triclinic C₁₆H₄F₆As₂S₂ (P1̄) / r2SCAN+D3(BJ) / unit cell volume: 376.3 Å³ / number of formula units Z: 1
tetragonal Ra₂FeWO₆ (I4/mmm) / r2SCAN+U / unit cell volume (Z = 2): 285.2 Å³